Simulation summary

Ca2Pt3Cu (R-3m) by DFT-r2SCAN → unit cell volume (hexagonal axes) 324.4 Å³, number of atoms in the cell 18